PET-OMat-S (machine-learned potential) gives TiAuAg$_2$ (I4/mmm) a unit cell volume of 137.8 Å³ and a number of atoms in the cell of 8.
r2SCAN predicts that diamond-cubic Ge (Fd-3m) has a unit-cell volume of 183.0 Å³ and a number of atoms in the cell of 8.
LDA gives Ti$_3$Si (Pm-3m) a unit cell volume of 58.97 Å³ and a number of formula units Z of 1.
r2SCAN predicts that MnFeSi$_3$ (P-4c2) has a unit cell volume (20 atoms) of 243.6 Å³.
PBEsol predicts that W$_2$Ru$_3$Pt (P1) has a conventional cell volume (6 atoms) of 86.62 Å³.
PBEsol gives V2AuGa (P4/mmm) (remark: doubtful) a volume of the conventional unit cell (4 atoms) of 57.48 Å³.
r2SCAN gives Zr$_6$CoBi$_2$ (P-62m) a unit cell volume of 198.5 Å³, a number of atoms in the cell of 9 and a volume per atom of 22.06 Å³.
MS-PBEl gives V4N (Cmmm) a volume of the unit cell (10 atoms) of 118.0 Å³.
r2SCAN gives ZnInCl$_3$ (R3m) a unit-cell volume (hexagonal axes, 15 atoms) of 354.4 Å³.
r2SCAN gives KBaOsO$_4$ (I4mm) a cell volume V of 206.5 Å³, a number of formula units Z of 2 and a volume per atom of 14.75 Å³.
r2SCAN predicts that Ti$_6$RhPd (Cmmm) has a unit-cell volume (16 atoms) of 256.2 Å³ and a volume per atom of 16.01 Å³.
r2SCAN predicts that Zr$_4$Pt$_3$Be$_2$Si$_3$ (Pm) has a unit cell volume (Z = 1) of 188.6 Å³ and a volume per atom of 15.72 Å³.
r2SCAN+rVV10 gives Cd$_2$InBi$_5$ (Cm) a unit-cell volume (Z = 2) of 473.3 Å³ and a volume per atom of 29.58 Å³.
r2SCAN gives Zr$_5$O$_3$ (C2) a conventional cell volume (Z = 6) of 752.6 Å³.
PET-OMAD-S (machine-learned potential) gives Cs$_2$KRbAg$_2$Sb$_2$ (Pm) a unit cell volume (8 atoms) of 301.3 Å³.
r2SCAN gives W$_5$BP$_2$ (I4/mcm) a cell volume V (Z = 4) of 424.3 Å³.